First-principles data

[r²SCAN+DMFT at 600 K, paramagnetic] GaTi8N4 (space group I4/m): effective mass enhancement from dynamical mean-field theory = 1.16, linear specific-heat coefficient γ (DMFT, per f.u.) = 19.0 mJ/(mol K²), instantaneous on-site magnetic moment m_inst (DMFT) = 1.54 Bohr magnetons, DMFT persistent local moment = 0.08 Bohr magnetons, paramagnetic DMFT band gap = 0.0 eV
[PBEsol+DMFT at 600 K, paramagnetic] delafossite AgNiO2 (space group R-3m): effective mass enhancement from dynamical mean-field theory = 3.48, linear specific-heat coefficient γ (DMFT, per f.u.) = 33.2 mJ/(mol K²), largest DMFT instantaneous local moment m_inst along the spin quantisation axis = 1.56 Bohr magnetons, max. long-lived local moment mz (DMFT, PM phase) = 1.12 Bohr magnetons, paramagnetic DMFT band gap = 0.0 eV